Simulation summary

Q: What does r2SCAN+rVV10 give for Ba2Sb2Sc (Ibam, orthorhombic)?
A: The Ba 5p orbital occupancy per atom is 6.0, the normalized first moment of the occupied Ba 5p projected density of states about E_F is -14.64 eV, the Sc 3d orbital occupancy per atom is 1.9, the normalized first moment of the occupied Sc 3d projected density of states about E_F is -1.85 eV, the Sb 5s orbital occupancy per atom is 1.7 and the normalized first moment of the occupied Sb 5s projected density of states about E_F is -9.35 eV.

Q: What does r2SCAN give for CaGeO5Pd (C2/c, monoclinic)?
A: The Pd 4d orbital occupancy per atom is 7.8, the normalized first moment of the occupied Pd 4d projected density of states about the VBM is -4.37 eV, the Ge 4s orbital occupancy per atom is 0.5, the normalized first moment of the occupied Ge 4s projected density of states about the VBM is -8.48 eV, the Ge 4p orbital occupancy per atom is 1.0 and the normalized first moment of the occupied Ge 4p projected density of states about the VBM is -5.42 eV.

Q: What does r2SCAN give for AlSi2Y6 (Immm, orthorhombic)?
A: The Y 4d orbital occupancy per atom is 2.0, the normalized first moment of the occupied Y 4d projected density of states about E_F is -1.53 eV, the Al 3p orbital occupancy per atom is 2.5, the normalized first moment of the occupied Al 3p projected density of states about E_F is -1.62 eV, the Si 3p orbital occupancy per atom is 3.1 and the normalized first moment of the occupied Si 3p projected density of states about E_F is -2.57 eV.

Task: estimate the r2SCAN result for TiCoCuSn (F-43m).
Answer: Ti 3d orbital occupancy per atom 3.0, normalized first moment of the occupied Ti 3d projected density of states about the VBM -2.10 eV, Co 3d orbital occupancy per atom 8.0, normalized first moment of the occupied Co 3d projected density of states about the VBM -1.88 eV, Cu 3d orbital occupancy per atom 9.7 and normalized first moment of the occupied Cu 3d projected density of states about the VBM -3.79 eV

Task: estimate the r2SCAN result for L21 Co2GaTa.
Answer: Co 3d orbital occupancy per atom 7.8, normalized first moment of the occupied Co 3d projected density of states about E_F -2.31 eV, Ta 5d orbital occupancy per atom 4.1, normalized first moment of the occupied Ta 5d projected density of states about E_F -3.17 eV, Ga 4s orbital occupancy per atom 1.1 and normalized first moment of the occupied Ga 4s projected density of states about E_F -7.97 eV

Q: What does r2SCAN give for Sc3Ir2Zn (Cmmm)?
A: The Sc 3d orbital occupancy per atom is 2.0, the normalized first moment of the occupied Sc 3d projected density of states about E_F is -2.41 eV, the Ir 5d orbital occupancy per atom is 8.1, the normalized first moment of the occupied Ir 5d projected density of states about E_F is -2.87 eV, the Zn 3d orbital occupancy per atom is 9.9 and the normalized first moment of the occupied Zn 3d projected density of states about E_F is -7.41 eV.

Task: estimate the r2SCAN result for La5Ga2Ge5 (C2/m).
Answer: Ga 4p orbital occupancy per atom 2.1, normalized first moment of the occupied Ga 4p projected density of states about E_F -3.11 eV, Ge 4s orbital occupancy per atom 1.3, normalized first moment of the occupied Ge 4s projected density of states about E_F -8.13 eV, Ge 4p orbital occupancy per atom 2.8 and normalized first moment of the occupied Ge 4p projected density of states about E_F -2.09 eV

Q: What does r2SCAN give for Al8CaSc3 (R3m, rhombohedral)?
A: The Sc 3d orbital occupancy per atom is 1.9, the normalized first moment of the occupied Sc 3d projected density of states about E_F is -1.42 eV, the Al 3p orbital occupancy per atom is 2.4 and the normalized first moment of the occupied Al 3p projected density of states about E_F is -3.28 eV.